Calculated properties

α-ferrous molybdate / r2SCAN+U / nearest neighbours (Mo–O) 1.73 Å / nearest neighbours (Fe–O) 2.03 Å
NaTl (space group Cmcm), (100) surface / r2SCAN+rVV10 / work function 2.56 eV
orthorhombic AISe / r2SCAN+rVV10 / distance to the next valence band 0.02 eV
GeAsSe (space group C2/m), ultrathin sheet, 3 layers / rVV10 / cleavage energy 0.46 J/m²